Calculated properties

r2SCAN+D3(BJ)-ATM run on PdV₆W (space group No. 139) finished: unit cell volume = 216.6 Å³, number of atoms in the cell = 16
r2SCAN+rVV10 run on NaSr₂Zn₁₄Zr₅ (space group No. 160) finished: cell volume V (hexagonal axes, Z = 3) = 1333 Å³
r2SCAN meta-GGA run on YRe2AlC (space group Cmcm) finished: cell volume V (20 atoms) = 322.0 Å³
HSE06 hybrid DFT run on NaLiCa2AsP (space group Pm) finished: conventional cell volume = 302.5 Å³, number of formula units Z = 2
rVV10 run on Lu2Br5 (space group P21/m) finished: unit cell volume = 400.3 Å³, number of formula units Z = 2
revPBE run on fluorite HfO₂ finished: cell volume V = 134.5 Å³, number of atoms in the cell = 12
WC run on AgBaGaPd (space group No. 160) finished: unit cell volume (hexagonal axes, 12 atoms) = 293.5 Å³
r2SCAN meta-GGA run on GaInMo₂O₈ (space group No. 44) finished: volume of the unit cell = 271.1 Å³, number of formula units Z = 2
r2SCAN+D3(BJ)-ATM run on AlO₂Rb (space group No. 122) finished: unit cell volume (16 atoms) = 245.0 Å³
DFT (PBE) run on wurtzite AlP (space group P63mc) finished: unit cell volume = 84.64 Å³, number of formula units Z = 2, volume per atom = 21.16 Å³
DFT-LDA run on AlAs₅Ga₂In₂ (space group No. 160) finished: unit cell volume (hexagonal axes) = 731.1 Å³, number of formula units Z = 3
r2SCAN+D3(BJ) run on NbO₁₀TaV₂ (space group No. 38) finished: volume of the unit cell = 427.6 Å³, number of formula units Z = 2
DFT (PBEsol) run on SrAgAs (space group P63/mmc) finished: conventional cell volume = 144.4 Å³, number of formula units Z = 2, volume per atom = 24.07 Å³
rev-vdW-DF2 run on Cs2Zr6Te9 (space group P-62m) finished: volume of the conventional unit cell = 531.8 Å³, number of atoms in the cell = 17, volume per atom = 31.28 Å³
r2SCAN meta-GGA run on AgAlBaGe₂ (space group No. 119) finished: unit-cell volume = 226.8 Å³, number of formula units Z = 2
r2SCAN meta-GGA run on HgInAlO4 (space group Imma) finished: unit cell volume (28 atoms) = 345.0 Å³, volume per atom = 12.32 Å³
EAM (force field) run on Fe2CoCu (space group P2/m) finished: volume of the conventional unit cell = 46.33 Å³, number of formula units Z = 1, volume per atom = 11.58 Å³
GFN1-xTB (tight binding) run on AsGa₂In₂P₃ (space group No. 119) finished: unit cell volume (32 atoms) = 776.3 Å³
r2SCAN meta-GGA run on Ag₂Cu₃InSn₂ (space group No. 6) finished: volume of the unit cell (8 atoms) = 144.0 Å³
PBE+rVV10L run on fcc Fe finished: unit-cell volume = 41.75 Å³, number of atoms in the cell = 4
SevenNet-l3i5 (machine-learned potential) run on SiW (space group No. 221) finished: cell volume V (2 atoms) = 28.66 Å³, volume per atom = 14.33 Å³
r2SCAN+U run on Co₂O₆Te (space group No. 162) finished: unit cell volume = 83.61 Å³, number of formula units Z = 1
r2SCAN meta-GGA run on Li₂O₄SiZn (space group No. 7) finished: cell volume (16 atoms) = 162.9 Å³
PET-MAD-S 1.6 (machine-learned potential) run on AgGaTi₂ (space group No. 225) finished: conventional cell volume = 262.8 Å³, number of formula units Z = 4
r2SCAN meta-GGA run on Y4W2Al3C3 (space group C2/c) finished: unit-cell volume (Z = 4) = 846.7 Å³, volume per atom = 17.64 Å³
r2SCAN meta-GGA run on Ba₅Bi₃O (space group No. 140) finished: conventional cell volume = 1413 Å³, number of atoms in the cell = 36
EAM (force field) run on Mo₅Ti₂ (space group No. 12) finished: unit cell volume (Z = 2) = 224.6 Å³
PET-OMat-S (machine-learned potential) run on AsO₅Ta (space group No. 15) finished: unit-cell volume = 405.5 Å³, number of formula units Z = 4
r2SCAN meta-GGA run on Ga₂SSeTe (space group No. 9) finished: volume of the conventional unit cell = 549.0 Å³, number of atoms in the cell = 20
r2SCAN meta-GGA run on NaF3 (space group P-3c1) finished: conventional cell volume (24 atoms) = 280.6 Å³, volume per atom = 11.69 Å³
DFT (PBEsol) run on D022 Al₃Ti (space group No. 139) finished: unit-cell volume = 124.6 Å³, number of formula units Z = 2, volume per atom = 15.57 Å³
DFT (PBE) run on HfNiGe2Si2 (space group C2) finished: unit cell volume (Z = 2) = 189.9 Å³